Computed values

Compound & Symmetry & Case & Theory & Remark & Result \\
\hline
Ca3Sn2O7 & Cmc21 & - & harmonic phonons in HSE06 (as a correction to r²SCAN's) & - & S_vib (298 K, HSE06) 238 J/(mol K); isochoric phonon heat capacity at 298 K (harmonic, HSE06 hybrid functional) 238 J/(mol K); upper-to-lower edge frequency ratio of the lowest phonon band gap (HSE06, 1 if no gap) 1.09; ω_max(Γ) (HSE06, no LO-TO splitting) 723 1/cm; HSE06 imaginary soft-mode frequency (most negative value, 0 if none) 0 1/cm; wavenumber of the lowest-lying q = 0 optical phonon at the HSE06 level (negative for an unstable mode) 97 1/cm \\
AgCu7F12 & R-3, No. 148 & - & r²SCAN+U & - & formation energy relative to the convex hull 95 meV per atom; density of states at the Fermi level 0.53 per eV per atom; band value of the electronic specific heat coefficient 25.0 mJ/(mol K²); D_calc 5.56 g cm⁻³ \\
TiMoB2 & Amm2, No. 38 & - & r²SCAN, harmonic & - & DFT (r2SCAN) vibrational entropy at T = 298 K 54.0 J/(mol K); r2SCAN frequency of the highest-lying Γ phonon before the LO-TO correction 682 1/cm; frequency of the leading phonon instability in r²SCAN (negative, 0 if no mode is unstable) 0 1/cm; softest optical mode frequency at the Γ point (r2SCAN, negative for an unstable mode) 263 1/cm; ⟨ωph⟩ (r2SCAN) 434 1/cm; zero-point energy (r2SCAN) 80.8 meV per atom \\
Ta2PtAl & Immm, No. 71 & - & r2SCAN & - & formation energy relative to the convex hull 86 meV per atom; cohesive energy (E_coh) 6.85 eV atom⁻¹; density of states at the Fermi level 0.56 per eV per atom; band value of the electronic specific heat coefficient 5.24 mJ/(mol K²); D_calc 14.99 g cm⁻³; formation energy per atom including spin-orbit coupling -0.552 eV atom⁻¹ \\
NbSn2S6 & P-31m, No. 162 & sheet, 1 layer & PBEsol+DMFT & - & electronic specific heat coefficient Cel/T 6.003 mJ/(mol K²) \\
TiSnNbO6 & P-31c, No. 163 & - & r²SCAN+U & - & formation energy relative to the convex hull 108 meV per atom; density of states at the Fermi level 0.20 per eV per atom; band value of the electronic specific heat coefficient 4.32 mJ/(mol K²); D_calc 5.71 g cm⁻³; formation energy per atom including spin-orbit coupling -2.660 eV atom⁻¹ \\
YBO2Se & Cmc21 & - & r2SCAN & - & phonon entropy at 50 K 11.5 J/(mol K); phonon entropy at 100 K 38.0 J/(mol K); phonon entropy at 200 K 82.0 J/(mol K); phonon entropy at 298 K 114.0 J/(mol K); phonon entropy at 600 K 182.5 J/(mol K); phonon entropy at 1000 K 240.5 J/(mol K) \\
baddeleyite-type NbNO & P2_1/c, No. 14 & - & PET-OMAD-S (machine-learned potential) & - & frequency of the lowest Γ-point optical mode (negative values denote imaginary frequencies) 167.3 1/cm; mean linear expansion coefficient α at 300 K 4.957 10⁻⁶/K; average Grüneisen parameter at 300 K 1.345; Cp(300 K) 54.15 J/(mol K); S at 298.15 K 45.21 J/(mol K) \\
Ti4NbAl & P21/m & - & r²SCAN, quasi-harmonic to first order, at constant pressure, with the electrons' part, if any & - & CP (r²SCAN, T = 300 K) 143.4 J/(mol K) \\
Rh2Al3 & I4/mmm, No. 139 & - & r2SCAN & - & formation energy relative to the convex hull 63 meV per atom; cohesive energy (E_coh) 5.26 eV atom⁻¹; density of states at the Fermi level 0.61 per eV per atom; band value of the electronic specific heat coefficient 7.25 mJ/(mol K²); D_calc 6.95 g cm⁻³ \\
β-HfB2O5 & - & - & harmonic phonons in HSE06 (as a correction to r²SCAN's) & - & upper-to-lower edge frequency ratio of the lowest phonon band gap (HSE06, 1 if no gap) 1.01; HSE06 zero-point energy 113.3 meV per atom; S_vib (298 K, HSE06) 85.6 J/(mol K); isochoric phonon heat capacity at 298 K (harmonic, HSE06 hybrid functional) 108.0 J/(mol K) \\
Ag3Sn with Pd on 5 of 18 Ag sites and Al on 2 of 6 Sn sites & - & - & r2SCAN & it fails the test of stability & volume change on formation from the elements -5.63 %; ΔHf -0.2066 eV/atom; energy with respect to the most stable combination of other phases 0.0972 eV/atom \\
Ta3Co4Cu & Pmmm, No. 47 & - & PBEsol+DMFT & - & electronic specific heat coefficient Cel/T 31.360 mJ/(mol K²) \\
α-Zr2N2S & - & - & r2SCAN & - & S at 298.15 K 96.25 J/(mol K) \\
HfNbPtS6 & P3m1, No. 156 & -1% uniaxial strain along [11-20] & PBEsol+DMFT & - & electronic specific heat coefficient Cel/T 7.146 mJ/(mol K²) \\
amorphous Si54Ca35La11 oxide & - & - & r²SCAN+rVV10 & a learned potential made the glass & phonon entropy Sph (T = 300 K) 2.10 k_B per atom; vibrational zero-point energy 85.3 meV per atom \\